First-principles data

Crystal, Space group, Functional, Result
Bi₆AuZr₁₀, P-31m, r²SCAN, "optical dielectric constant (real part, 633 nm) 1.9; ε_2 at 633 nm 18"
Ir₄Nb₃Ti, P4/mmm, r²SCAN, bare intraband plasma frequency ħω_p 5.92 eV; lowest bare plasma energy over all polarisations 4.68 eV; energy of the lowest-lying plasmon 13.26 eV; solar absorptivity of the opaque material 39 %; luminous transmittance T_lum for a 10 nm thin film 13 %; hyperbolic bandwidth 0.00 eV
K2PmYO4, P2/m, r²SCAN, electron effective mass 0.73 m0
tin (100)/rock salt-type niobium nitride (001) interface, -, r2SCAN+rVV10, interfacial work of separation 1.14 J/m^2; metal–substrate work of adhesion W_a (not exceeding 2σ_metal) 1.14 J/m^2; wetting angle 23.2 degrees; interlayer distance at the interface 2.69 Å